Computed values

Formula	Space group	Theory	Result
rhombohedral GeCl3	No. 148	r²SCAN+D3(BJ)	cell volume (hexagonal axes) 714.6 Å³; number of atoms in the cell 24
bcc sulfur hexafluoride	No. 229	r²SCAN+rVV10	cell volume (14 atoms) 185.4 Å³